C<sub>6</sub>H<sub>6</sub>N<sub>4</sub>O<sub>2</sub> (P-1), 4 GPa; r2SCAN+D3(BJ) (remark: doubtful: the cell isn't fully relaxed); electron effective mass: 2.15 electron masses
sodium indium gallium selenide (Na<sub>2</sub>InGaSe<sub>4</sub>) (I-4); r2SCAN; electron effective mass: 0.24 electron masses
cadmium tin telluride (Cd<sub>3</sub>SnTe<sub>4</sub>) (I-42m); mBEEF; electron effective mass: 0.28 electron masses
magnesium beryllium telluride (MgBe<sub>2</sub>Te<sub>3</sub>) (Cc); PBEsol; electron effective mass: 0.36 electron masses
C<sub>7</sub>H<sub>11</sub>N<sub>3</sub>O<sub>2</sub>S (P-1); r2SCAN+rVV10; electron effective mass: 5.70 electron masses
YAgF4 (I41md); r2SCAN; electron effective mass: 0.65 electron masses
CsPbInCl6 (P312); WC; electron effective mass: 1.39 electron masses
Ca2SbAt (R-3m); r2SCAN+rVV10; electron effective mass: 0.43 electron masses
manganese vanadium oxide (Mn<sub>2</sub>V<sub>2</sub>O<sub>7</sub>) (P2<sub>1</sub>/c); r2SCAN+U; electron effective mass: 8.70 electron masses
Nb3BrCl7 (Cm); r2SCAN+rVV10; electron effective mass: 5.60 electron masses
Ag<sub>2</sub>GeSiTe<sub>4</sub> (Aem2); r2SCAN (remark: doubtful); electron effective mass: 0.33 electron masses
Zn<sub>4</sub>SSe<sub>3</sub> (Amm2); LMBJ; electron effective mass: 0.22 electron masses
Rb<sub>4</sub>AuI<sub>2</sub>Br (P2/m); r2SCAN+rVV10; electron effective mass: 0.86 electron masses
Ca6ZrS8 (Fm-3m); r2SCAN; electron effective mass: 0.82 electron masses
SrSiF (R-3m); HSEsol; electron effective mass: 0.28 electron masses
C30H16CuN6O2 (P-1); r2SCAN+rVV10; electron effective mass: 1.70 electron masses
potassium oxide (K<sub>2</sub>O) (P4<sub>2</sub>/mnm); r2SCAN; electron effective mass: 0.42 electron masses
Pb<sub>2</sub>TeCl<sub>2</sub> (P-3m1); WC; electron effective mass: 0.28 electron masses
CsO<sub>3</sub>Cl (R3m); PBEsol; electron effective mass: 1.45 electron masses
AgSiF5 (C2/c); r2SCAN; electron effective mass: 0.63 electron masses
potassium manganese oxide (K<sub>2</sub>Mn<sub>3</sub>O<sub>7</sub>) (P-1); r2SCAN+U; electron effective mass: 4.60 electron masses
HfTiSnS₆ (No. 8); r2SCAN+D3(BJ) (remark: doubtful); electron effective mass: 0.78 electron masses
potassium manganese chromium oxide (KMnCr<sub>2</sub>O<sub>8</sub>) (P-1); r2SCAN+U; electron effective mass: 12.00 electron masses
Ag2Cd2Ga2TeSe5 (P1); r2SCAN; electron effective mass: 0.08 electron masses
ZrSnSe3 (Pnma); r2SCAN+rVV10; electron effective mass: 0.73 electron masses
lithium yttrium protactinium sulfide (Li<sub>3</sub>Y<sub>3</sub>PaS<sub>8</sub>) (R-3m); r2SCAN; electron effective mass: 0.74 electron masses
AgBC4PN3 (R3m), +2.4% uniaxial strain along [11-20], other dimensions held; PBEsol (remark: doubtful); electron effective mass: 3.33 electron masses
sodium lithium ruthenium hydride (NaLi<sub>2</sub>RuH<sub>5</sub>) (Immm); r2SCAN; electron effective mass: 0.54 electron masses
rubidium potassium gold antimonide (Rb<sub>3</sub>K<sub>2</sub>AuSb<sub>2</sub>) (R-3m); PBEsol; electron effective mass: 0.19 electron masses
Al<sub>4</sub>BN<sub>5</sub> (R3m); HSE06; electron effective mass: 0.38 electron masses
magnesium oxide (MgO) (P6<sub>3</sub>mc); r2SCAN; electron effective mass: 0.37 electron masses
cadmium tin chloride (Cd<sub>2</sub>SnCl<sub>8</sub>) (I-42m); r2SCAN+rVV10; electron effective mass: 0.59 electron masses